Crystal, Symmetry, Method, Result
Co2FeMnNi4, P-4m2, PET-OMat-S (machine-learned potential), unit-cell volume (Z = 1) 88.84 Å³
BiK2O6Ta, Amm2, r²SCAN, unit-cell volume (Z = 2) 274.6 Å³
C2Ta3, Cmcm, HISS, unit-cell volume 245.1 Å³; number of atoms in the cell 20; volume per atom 12.26 Å³
AgLa2OP2, C2/m, GGA-PBEsol, unit-cell volume (24 atoms) 488.4 Å³